Computed values

NdSm3Cu2O8 (#99) | r2SCAN | distance to the next valence band of its spin: 0.04 eV